Computed values

crystal  space group  functional  WGP ER (λ = 365 nm) [dB]  wire-grid polarizer transmittance at 365 nm [%]
Co2Fe19Ta19Zr2Sr8Sb21S8  P3m1, trigonal  Meep, on r²SCAN with the gap of HSE06  40.6  63
Ga3Pd2La  P6/mmm, hexagonal  Meep, on r²SCAN  21.5  65
In2LiGeAs  R3m, rhombohedral  Meep, on r²SCAN+rVV10  51.9  60
Tm5Hg2Te2  Cmce  Meep, on r²SCAN  16.8  68